Simulation summary

DFT (r2SCAN) predicts that Ti2RuS4 in C2/m has an imaginary part of the interband dielectric function at 3 eV of 9.6 and an imaginary part of the interband dielectric function at 5 eV of 7.8.
DFT (r2SCAN) predicts that hexagonal LaFeNi4 in P-6m2, #187 has an imaginary part of the interband dielectric function at 3 eV of 12 and an imaginary part of the interband dielectric function at 5 eV of 6.8.
DFT (r2SCAN) gives cubic BaAg in Pm-3m, #221 an imaginary part of the interband dielectric function at 0.5 eV of 1.6, an imaginary part of the interband dielectric function at 0.75 eV of 1.3, an imaginary part of the interband dielectric function at 1 eV of 1.6, an imaginary part of the interband dielectric function at 1.25 eV of 3.7, an imaginary part of the interband dielectric function at 1.5 eV of 6.0 and an imaginary part of the interband dielectric function at 2 eV of 4.5.
DFT (r2SCAN) gives NbPdP2 in Pnma an imaginary part of the interband dielectric function at 0.5 eV of 42, an imaginary part of the interband dielectric function at 0.75 eV of 32, an imaginary part of the interband dielectric function at 1 eV of 33, an imaginary part of the interband dielectric function at 1.25 eV of 32, an imaginary part of the interband dielectric function at 1.5 eV of 29 and an imaginary part of the interband dielectric function at 2 eV of 19.
DFT (r2SCAN) predicts that tetragonal Mo5SiB2 in I4/mcm, #140 has an imaginary part of the interband dielectric function at 0.5 eV of 151, an imaginary part of the interband dielectric function at 0.75 eV of 80, an imaginary part of the interband dielectric function at 1 eV of 60, an imaginary part of the interband dielectric function at 1.25 eV of 37, an imaginary part of the interband dielectric function at 1.5 eV of 26 and an imaginary part of the interband dielectric function at 2 eV of 15.
DFT (r2SCAN) predicts that HfPd in Pm-3m has an imaginary part of the interband dielectric function at 0.5 eV of 57, an imaginary part of the interband dielectric function at 0.75 eV of 50, an imaginary part of the interband dielectric function at 1 eV of 20, an imaginary part of the interband dielectric function at 1.25 eV of 10, an imaginary part of the interband dielectric function at 1.5 eV of 11 and an imaginary part of the interband dielectric function at 2 eV of 8.0.
DFT (r2SCAN) predicts that ScMg5Rh6 in Cmmm has an imaginary part of the interband dielectric function at 3 eV of 8.7 and an imaginary part of the interband dielectric function at 5 eV of 7.4.
DFT (r2SCAN) predicts that Mg3Ga2Al2 in Immm has an imaginary part of the interband dielectric function at 3 eV of 11 and an imaginary part of the interband dielectric function at 5 eV of 2.0.
DFT (r2SCAN) predicts that cubic ScRhIr6 in Fm-3m, #225 has an imaginary part of the interband dielectric function at 3 eV of 13 and an imaginary part of the interband dielectric function at 5 eV of 8.9.
DFT (r2SCAN) gives tetragonal Mg4Pt5In in P4/mmm, #123 an imaginary part of the interband dielectric function at 3 eV of 11 and an imaginary part of the interband dielectric function at 5 eV of 5.7.
DFT (r2SCAN) predicts that La2RhPd3Al4 in P-4m2 has an imaginary part of the interband dielectric function at 3 eV of 7.4 and an imaginary part of the interband dielectric function at 5 eV of 6.2.
DFT (r2SCAN) predicts that trigonal Ba3InSb2O9 in P-3m1, #164 has an imaginary part of the interband dielectric function at 0.5 eV of 0.00, an imaginary part of the interband dielectric function at 0.75 eV of 0.00, an imaginary part of the interband dielectric function at 1 eV of 0.00, an imaginary part of the interband dielectric function at 1.25 eV of 0.40, an imaginary part of the interband dielectric function at 1.5 eV of 5.0 and an imaginary part of the interband dielectric function at 2 eV of 1.1.
DFT (r2SCAN) gives monoclinic BiMo2S2 in P21/m, #11 an imaginary part of the interband dielectric function at 3 eV of 18 and an imaginary part of the interband dielectric function at 5 eV of 9.6.
DFT (r2SCAN) predicts that Ti2CoCu in Fm-3m has an imaginary part of the interband dielectric function at 0.5 eV of 64, an imaginary part of the interband dielectric function at 0.75 eV of 49, an imaginary part of the interband dielectric function at 1 eV of 31, an imaginary part of the interband dielectric function at 1.25 eV of 23, an imaginary part of the interband dielectric function at 1.5 eV of 15 and an imaginary part of the interband dielectric function at 2 eV of 14.
DFT (r2SCAN) gives Sn in P63/mmc an imaginary part of the interband dielectric function at 3 eV of 6.2 and an imaginary part of the interband dielectric function at 5 eV of 1.3.
DFT (r2SCAN) predicts that orthorhombic Ca3Cu4Sn4 in Immm, #71 has an imaginary part of the interband dielectric function at 3 eV of 16 and an imaginary part of the interband dielectric function at 5 eV of 6.0.